First-principles data

CrRu₂ in #62; DFT-PBEsol; volume of the conventional unit cell: 153.9 Å³; number of formula units Z: 4
Mg2Sc2Te5 in P-1; r2SCAN+rVV10; volume of the conventional unit cell: 1524 Å³; number of formula units Z: 6; volume per atom: 28.22 Å³
NiPtSn8 in C222; SevenNet-0 (machine-learned potential); volume of the conventional unit cell (Z = 2): 480.0 Å³
SmMo₂Si₂C in #123; DFT (r2SCAN); volume of the conventional unit cell (6 atoms): 95.04 Å³
CsLiHg₂Br₆ in #145; r2SCAN+rVV10; volume of the conventional unit cell: 969.3 Å³; number of formula units Z: 3
HfTa₄W₂C₇ in #160; DFT (r2SCAN); volume of the conventional unit cell (hexagonal axes, Z = 3): 465.2 Å³; volume per atom: 11.08 Å³
Cs₃Ag₄C₁₆Cl₇ in #6; r2SCAN+rVV10; volume of the conventional unit cell (30 atoms): 536.7 Å³
SrCuF₆ in #166; DFT (r2SCAN); volume of the conventional unit cell (hexagonal axes, Z = 3): 294.0 Å³
GeSc₂Se₂Te₂ in #44; SevenNet-0 (machine-learned potential); volume of the conventional unit cell (14 atoms): 377.7 Å³; volume per atom: 26.98 Å³
KCa2CeBr8 in P2/m; r2SCAN+U; volume of the conventional unit cell (Z = 1): 430.2 Å³
SnSi3 in Cmcm; GFN1-xTB (tight binding); volume of the conventional unit cell: 381.5 Å³; number of atoms in the cell: 16
PbZn₃Se₂Te₂ in #38; DFT (r2SCAN); volume of the conventional unit cell (16 atoms): 450.9 Å³
Cu₂AgIn in #59; PET-OMAD-S (machine-learned potential); volume of the conventional unit cell (Z = 2): 119.7 Å³
AgSb₃S₆ in #12; DFT (r2SCAN); volume of the conventional unit cell: 471.1 Å³; number of formula units Z: 2
Cd6S5Se in R3m; DFT (r2SCAN); volume of the conventional unit cell (hexagonal axes): 938.3 Å³; number of atoms in the cell: 36; volume per atom: 26.06 Å³
LiNiSn in #59; DFT (r2SCAN); volume of the conventional unit cell: 177.4 Å³; number of formula units Z: 4; volume per atom: 14.78 Å³
Pb₂HgF₆ in #159; DFT-PBEsol; volume of the conventional unit cell (18 atoms): 269.8 Å³
SnS2 in Pc; HSE06+D3; volume of the conventional unit cell: 535.0 Å³; number of atoms in the cell: 24
cubic perovskite barium titanium oxide; DFT-PBEsol; volume of the conventional unit cell (5 atoms): 63.34 Å³
TiV3C in Pnma; DFT (r2SCAN); volume of the conventional unit cell (Z = 4): 240.4 Å³; volume per atom: 12.02 Å³
PrAsTe in #62; DFT-PBE; volume of the conventional unit cell (12 atoms): 336.1 Å³; volume per atom: 28.01 Å³
CdCrMnO₄ in #15; DFT-PBEsol; volume of the conventional unit cell: 319.6 Å³; number of atoms in the cell: 28
Hg2GeTe4 in I-4; DFT (r2SCAN); volume of the conventional unit cell (Z = 2): 470.3 Å³; volume per atom: 33.59 Å³
tetragonal triuranium silicide; PET-OMat-S (machine-learned potential); volume of the conventional unit cell: 305.5 Å³; number of formula units Z: 4; volume per atom: 19.09 Å³
dimagnesium silicate (Mg₂SiO₄) in #164; DFT (r2SCAN); volume of the conventional unit cell (14 atoms): 145.9 Å³; volume per atom: 10.42 Å³
Nb3Ti4Mo in P4/mmm; r2SCAN+SOC; volume of the conventional unit cell: 136.0 Å³; number of formula units Z: 1
InAlCO in P3m1; MACE-MPA-0 (machine-learned potential); volume of the conventional unit cell (Z = 1): 56.71 Å³
In₃AlAs₄ in #8; PBE+D3(BJ); volume of the conventional unit cell: 435.4 Å³; number of formula units Z: 2
MgIn₂SiN₄ in #7; DFT (r2SCAN); volume of the conventional unit cell (16 atoms): 206.1 Å³; volume per atom: 12.88 Å³
CaAg2SiSTe3 in Cm; DFT (r2SCAN); volume of the conventional unit cell (Z = 2): 471.1 Å³
strontium hafnium oxide (SrHfO₃) in #127; DFT-PBEsol; volume of the conventional unit cell: 135.5 Å³; number of formula units Z: 2
Ba2YInTe5 in Cmc21; r2SCAN0; volume of the conventional unit cell (Z = 4): 1331 Å³